First-principles data

CaZnSn (Pnma) was studied in r2SCAN, where its mean Bader atomic volume of calcium equals 15.0 Å³, its mean Bader atomic volume of zinc equals 20.5 Å³ and its mean Bader atomic volume of tin equals 35.8 Å³.
Ta₃C₂ (R3̄m) was studied in Meep, on r2SCAN, where its ER of the wire-grid polarizer (WGP) at 365 nm equals 28.1 dB and its pass-axis transmittance of the wire grid at 365 nm equals 65 %.
Na₆Si₂O₇ (P2/c) (-1% biaxial strain in the (001) plane) was studied in DD-r2SCANH, where its calculated direct band gap equals 7.556 eV.
Within r2SCAN, Na₂ZnSiSe₄ (I4̄) is found to have a directionally averaged hole effective mass (harmonic mean) of 0.587 m0.